LuMnF₅ (C2/c, #15) by r²SCAN+U => quadrupole coupling size (Mn) 52.1 MHz, highest NQR line (Mn) 15.5 MHz
La₂YGaO (P4/mmm, #123) by r2SCAN => quadrupole coupling size (O) 0.283 MHz, highest NQR line (O) 0.085 MHz
NbRuPtZn (I4̄m2, #119) by r2SCAN => quadrupole coupling size (Ru) 33.2 MHz, highest NQR line (Ru) 9.96 MHz, field gradient Vzz (Zn) -0.05 ×10²¹ V/m², field gradient's asymmetry (Zn) 0.00
CaMg₂SnCl₈ (P2/m, #10) by r²SCAN+rVV10 => quadrupole coupling size (Mg) 2.29 MHz, highest NQR line (Mg) 0.685 MHz, field gradient Vzz (Sn) 1.54 ×10²¹ V/m², field gradient's asymmetry (Sn) 0.15
RbAgMoCl₆ (P312, #149) by r²SCAN+U+rVV10 => quadrupole coupling size (Cl) 21.6 MHz, highest NQR line (Cl) 11.5 MHz
melilite-type Ba₂CuGe₂O₇ by r2SCAN => quadrupole coupling size (Cu) 94.3 MHz, highest NQR line (Cu) 47.1 MHz, field gradient Vzz (Ge) 8.81 ×10²¹ V/m², field gradient's asymmetry (Ge) 0.57, quadrupole coupling size (Ge) 41.7 MHz, highest NQR line (Ge) 6.77 MHz
Na₂CoGa₂O₆ (C2/m, #12) by r²SCAN+U => quadrupole coupling size (Co) 147 MHz, highest NQR line (Co) 31.4 MHz, field gradient Vzz (Ga) 3.56 ×10²¹ V/m², field gradient's asymmetry (Ga) 0.20, quadrupole coupling size (Ga) 14.7 MHz, highest NQR line (Ga) 7.41 MHz
Bi₂ScAlO₆ (P2₁/c, #14) by r2SCAN => quadrupole coupling size (Sc) 1.45 MHz, highest NQR line (Sc) 0.286 MHz, field gradient Vzz (Al) 0.123 ×10²¹ V/m², field gradient's asymmetry (Al) 0.56, quadrupole coupling size (Al) 0.435 MHz, highest NQR line (Al) 0.124 MHz
RbK3Zn4Cl12 (R32) by r²SCAN+rVV10 => quadrupole coupling size (K) 0.334 MHz, highest NQR line (K) 0.190 MHz
Hf2VFe3 (R-3m) by r2SCAN => quadrupole coupling size (V) 3.36 MHz, highest NQR line (V) 0.720 MHz, field gradient Vzz (Fe) -2.59 ×10²¹ V/m², field gradient's asymmetry (Fe) 0.09
ZnVP₂O₇ (P2₁/c, #14) by r²SCAN+U => quadrupole coupling size (V) 2.07 MHz, highest NQR line (V) 0.424 MHz
ZnICl (Cmmm, #65) by r²SCAN+rVV10 => quadrupole coupling size (I) 681 MHz, highest NQR line (I) 193 MHz, field gradient Vzz (Cl) -11.3 ×10²¹ V/m², field gradient's asymmetry (Cl) 0.29, quadrupole coupling size (Cl) 22.2 MHz, highest NQR line (Cl) 11.3 MHz